Simulation summary

Ag3O (No. 162)
functional: r²SCAN + spin-orbit coupling
remark: The undoped crystal's own electrons and holes change the coefficient by 10 μV/K or more up to 10²¹ per cm³ at 300 K, up to 10²¹ at 600 K and up to 10²¹ at 900 K, and the second set's often at heavier doping and lower temperature too. Those values, of which some even have their sign reversed, hang on the overlap, and on giving electrons and holes the same relaxation time. r2SCAN can close a real gap. HSE06 gives these bands no gap
intrinsic conductivity normalised by the relaxation time τ at 300 K: 64 ×10¹⁸ per Ω m s
intrinsic conductivity normalised by the relaxation time τ at 600 K: 67 ×10¹⁸ per Ω m s
intrinsic conductivity normalised by the relaxation time τ at 900 K: 72 ×10¹⁸ per Ω m s

K4AgBr5 (I4)
functional: r²SCAN+rVV10
ab-plane hole mass: 45 m_0
hole eff. mass (c direction): 0.79 m_0

InSn2Bi (No. 139)
functional: r²SCAN+rVV10
In–Bi nearest-neighbor distance: 3.07 angstrom
dNN(Sn–Sn): 3.07 angstrom

tetragonal BiOBr (No. 129), at 600 K
functional: r²SCAN+rVV10
median MFP of heat-carrying phonons: 9.1 nm
median group velocity of heat-carrying phonons: 1.8 km/s
median relaxation time τ of the heat carriers: 5.0 ps